Calculated properties

1. BiNaSe2 in R-3m, #166, carriers: holes: a thermal average over PBEsol's bands (fitted to HSE06's, with spin-orbit coupling) holes' conductivity mass on HSE06's bands 1.032 mₑ